According to PET-OMat-S (machine-learned potential), In₄SbAs₂P (No. 6) (2 + 2 superlattice) has an average volume per atom of 30.5 A^3/atom.
According to DFT-r2SCAN, YAlWO₆ (yttrium aluminum tungsten oxide) (No. 163) has an average volume per atom of 11.8 A^3/atom.
According to r2SCAN+rVV10, intermetallic YNiAl₄Sn₂ (No. 166) has an average volume per atom of 20.8 A^3/atom.
According to DFT-r2SCAN, BaNi₂Ge (barium nickel germanide) (No. 166) has an average volume per atom of 20.5 A^3/atom.
According to DFT-r2SCAN, intermetallic TaRhPt₂ (No. 123) has an average volume per atom of 15.2 A^3/atom.
According to PET-OMat-S (machine-learned potential), Sc2ZrNiAu2Al3 (Amm2) has an average volume per atom of 17.8 A^3/atom.
At the rev-vdW-DF2 level, Na₂IrF₆ (sodium iridium fluoride) (No. 162) (at 5 GPa) shows an average volume per atom of 12.3 A^3/atom.
At the r2SCAN+U level, LaY₇Cr₈Te₈O₄₈ (No. 2) shows an average volume per atom of 12.4 A^3/atom.